First-principles data

When BaRh₄As₁₂ (Im3̄) is calculated with r²SCAN, the enthalpy of formation is -0.6 eV/atom. When Ta₃W₃Au₂ (R32) (1/1 SL) is calculated with PET-OMAD-S (machine-learned potential), the enthalpy of formation is 0.1 eV/atom.